Computed values

compound; symmetry; functional; result
MgCrCl6; R-3; r2SCAN; "unit cell volume (hexagonal axes) 514.7 Å³; number of atoms in the cell 24"
Sn13Si3; P3m1; GFN1-xTB (tight binding); "cell volume V 508.4 Å³; number of formula units Z 1"